First-principles data

rev-vdW-DF2 gives Lu2AsBr2 (P-3m1, trigonal) a ΔH_f of -1.62 eV atom⁻¹.
r2SCAN gives U2SiAs (Cmcm, orthorhombic) a ΔH_f of -0.72 eV atom⁻¹.
r2SCAN gives Ni2ZnSi (P2_1/m, monoclinic) a ΔH_f of -0.32 eV atom⁻¹.
r2SCAN predicts that AuAg2In (P3m1) has a ΔH_f of 0.00 eV atom⁻¹.
r2SCAN predicts that Ca2PdTiO6 (P2_1/m, monoclinic) has a ΔH_f of -2.55 eV atom⁻¹.
r2SCAN+rVV10 gives RbPb2Br5 (I4/mcm, tetragonal) a ΔH_f of -1.32 eV atom⁻¹.
PBE gives Pr3Au3Bi4 (I-43d, cubic) (spin polarisation off) a ΔH_f of -0.75 eV atom⁻¹.
r2SCAN+rVV10 gives Na2LiBe3As3 (C2) a ΔH_f of -0.51 eV atom⁻¹.